First-principles data

- Li3CeBi2 (space group P-3m1, trigonal): GGA-PBEsol unit cell volume 138.1 Å³, number of formula units Z 1
- TaWS2Se2 (space group P-6m2, hexagonal): vdW-DF-cx unit-cell volume 118.2 Å³, number of atoms in the cell 6